Computed values

Compound & Symmetry & Method & Unit cell volume (Z = 2) [Å³] \\
\hline
Sr4Zn & I4/m & DFT (r2SCAN) & 446.3 \\